- olivine lithium nickel phosphate: PBE+D3 (remark: D3 may have made this false) highest Γ phonon frequency (with NAC) 1122 cm-1